Calculated properties

silver lead yttrium selenide AgPb2YSe4 [Cmmm]
functional: r2SCAN+rVV10
total magnetic moment per atom: 0.00 Bohr magnetons per atom

cobalt monophosphide [Pnma]
functional: r²SCAN
total magnetic moment per atom: 0.14 Bohr magnetons per atom

yttrium thorium iridium iodide Y3ThIrI5 [Cm]
functional: r2SCAN+rVV10
total magnetic moment per atom: 0.10 Bohr magnetons per atom

barium palladium hydride BaPdH2 [I4/mcm]
functional: GGA-PBEsol
total magnetic moment per atom: 0.00 Bohr magnetons per atom